DFT results

r2SCAN+rVV10 run on rhombohedral La2BiSe in No. 166 finished: electronic density of states at the Fermi level N(EF) = 0.48 per eV per atom
r²SCAN run on cubic Fe13Ga3 (100) in No. 221 finished: adsorption energy of intact N2 (r²SCAN) = -0.88 eV
optB88-vdW run on Cr3Ni in Pm-3n, Zn substituting for Ni, 1 in 8 finished: DOS within ~0.4 eV of EF = 1.341 states/eV per atom
r2SCAN+U run on monoclinic Ge2V2O7 in No. 15 finished: average Bader volume per Ge atom = 7.7 Å^3, average Bader volume per V atom = 9.0 Å^3, average Bader volume per O atom = 15.2 Å^3
rVV10 run on monoclinic LiSO3F in No. 12, sheet, layer count 1 finished: calculated lowest direct band-gap energy E_dir = 5.986 eV
r2SCAN+rVV10 run on Li2AuGe in F-43m, neutral Au vacancy, 32-atom cell finished: DOS within ~0.4 eV of EF = 0.266 states/eV per atom
r²SCAN run on orthorhombic Mg8RuAg2 in No. 71 finished: N_4d(EF) of Ru in states/(eV·Ru atom) = 0.88, N_4d(EF) of Ag in states/(eV·Ag atom) = 0.022
r2SCAN+U run on Ba2CuMo2F14 in C2/c finished: V/N = 15 Å^3/atom